{"formula": "tetragonal LiThNS", "sg": "P4/nmm", "xc": "DFT-r2SCAN", "nearest-neighbour Th–N distance [angstrom]": 2.33, "nearest-neighbour Li–S distance [angstrom]": 2.45}
{"formula": "tetragonal Ca2Ni3CuSb4", "sg": "P-4m2", "xc": "DFT-r2SCAN", "nearest-neighbour Ni–Sb distance [angstrom]": 2.49, "nearest-neighbour Cu–Sb distance [angstrom]": 2.60, "nearest-neighbour Ca–Sb distance [angstrom]": 3.31}
{"formula": "tetragonal ZrHg2In", "sg": "P4/mmm", "xc": "DFT-r2SCAN", "NN Hg–Hg separation [angstrom]": 3.09, "nearest-neighbour Zr–In distance [angstrom]": 3.09}
{"formula": "monoclinic Fe2Pt2Cu3", "sg": "C2/m", "xc": "DFT-r2SCAN", "nearest-neighbour Fe–Pt distance [angstrom]": 2.58, "NN Cu–Cu separation [angstrom]": 2.59}
{"formula": "hexagonal Zr5PdBi3", "sg": "P6_3/mcm", "xc": "DFT-r2SCAN", "nearest-neighbour Zr–Pd distance [angstrom]": 2.78, "NN Zr–Zr separation [angstrom]": 2.96, "nearest-neighbour Zr–Bi distance [angstrom]": 3.02}
{"formula": "rhombohedral PuZnAsO", "sg": "R-3m", "xc": "DFT-r2SCAN", "nearest-neighbour Pu–O distance [angstrom]": 2.30, "nearest-neighbour Zn–As distance [angstrom]": 2.46}
{"formula": "tetragonal Ni12CuGe3", "sg": "P4/mmm", "xc": "DFT-r2SCAN", "nearest-neighbour Ni–Ge distance [angstrom]": 2.47, "nearest-neighbour Ni–Cu distance [angstrom]": 2.48, "NN Ni–Ni separation [angstrom]": 2.48}
{"formula": "rhombohedral Ba3MgIrO6", "sg": "R-3c", "xc": "DFT-r2SCAN", "nearest-neighbour Ir–O distance [angstrom]": 2.04, "nearest-neighbour Mg–O distance [angstrom]": 2.18, "nearest-neighbour Ba–O distance [angstrom]": 2.63}
{"formula": "monoclinic Mg2NbN3", "sg": "C2/m", "xc": "DFT-r2SCAN", "nearest-neighbour Nb–N distance [angstrom]": 2.09, "nearest-neighbour Mg–N distance [angstrom]": 2.16}
{"formula": "rhombohedral magnesium hafnate", "sg": "R-3", "xc": "DFT-r2SCAN", "nearest-neighbour Hf–O distance [angstrom]": 2.02, "nearest-neighbour Mg–O distance [angstrom]": 2.08}
{"formula": "tetragonal SrMnGaP", "sg": "P4/nmm", "xc": "r2SCAN+rVV10", "nearest-neighbour Mn–P distance [angstrom]": 2.42, "NN Ga–Ga separation [angstrom]": 2.76, "nearest-neighbour Sr–P distance [angstrom]": 3.16}
{"formula": "monoclinic Ce2ThPu3P6", "sg": "C2/m", "xc": "DFT-r2SCAN", "nearest-neighbour Pu–P distance [angstrom]": 2.88, "nearest-neighbour Th–P distance [angstrom]": 2.92, "nearest-neighbour Ce–P distance [angstrom]": 2.93}